| Crystal | Symmetry | Method | Minimum plasma frequency over polarization directions [eV] | Ratio of the two largest principal plasma energies (smaller/larger) | Planar-surface α$_{s}$ [%] | Visible light transmittance of a film 200 nm thick [%] | Localised surface plasmon Q factor (−ε$_{1}$/ε$_{2}$) for 555 nm light | Reflectivity at 555 nm [%] |
|---|---|---|---|---|---|---|---|---|
| CaLu3CO3 | Pm-3m | r²SCAN | 4.30 | 1 | 56 | 4 | 0.00 | 14 |